Simulation summary

1. orthorhombic strontium lanthanum scandium oxide SrLaScO4 (space group Cmc21): r2SCAN + spin-orbit coupling r2SCAN+SOC band gap 4.23 eV
2. monoclinic Sr4BiSe2I (space group P2/m): r2SCAN + spin-orbit coupling r2SCAN+SOC band gap 0.12 eV
3. orthorhombic RbCa2IO6 (space group Pnnm): r2SCAN + spin-orbit coupling r2SCAN+SOC band gap 3.54 eV
4. triclinic C7H9ClN4O4S (space group P-1): r2SCAN + spin-orbit coupling r2SCAN+SOC band gap 2.05 eV
5. trigonal thorium gold phosphide ThAu2P2 (space group P-3m1): r2SCAN + spin-orbit coupling r2SCAN+SOC band gap 0.36 eV
6. rhombohedral TlBaSCl (space group R3m): r2SCAN + spin-orbit coupling r2SCAN+SOC band gap 2.92 eV
7. rhombohedral CaAl2O(BO3)2 (space group R32): r2SCAN + spin-orbit coupling r2SCAN+SOC band gap 5.37 eV
8. monoclinic SnP4O12 (space group C2/c): r2SCAN + spin-orbit coupling r2SCAN+SOC band gap 4.57 eV
9. RbLiZrSe3 (space group P21/m): r2SCAN + spin-orbit coupling r2SCAN+SOC band gap 1.24 eV
10. cubic lithium indium oxide LiIn5O8 (space group F-43m): r2SCAN + spin-orbit coupling r2SCAN+SOC band gap 1.52 eV
11. C5H9N3S (space group P-1): r2SCAN + spin-orbit coupling r2SCAN+SOC band gap 2.74 eV
12. Cu2MgRh4S8 (space group R-3m): r2SCAN + spin-orbit coupling r2SCAN+SOC band gap 0.35 eV
13. monoclinic calcium cerium bromide CaCeBr6 (space group C2/m): r2SCAN + spin-orbit coupling r2SCAN+SOC band gap 1.14 eV
14. rhombohedral PaHS2 (space group R3m): r2SCAN + spin-orbit coupling r2SCAN+SOC band gap 1.49 eV
15. monoclinic C4H6NO5Rh (space group P21/c): r2SCAN + spin-orbit coupling r2SCAN+SOC band gap 1.38 eV
16. monoclinic InP3O9 (space group Cc): r2SCAN + spin-orbit coupling r2SCAN+SOC band gap 5.42 eV; vs experimental value: InP3O9 (phase not stated): band gap = 5.6 eV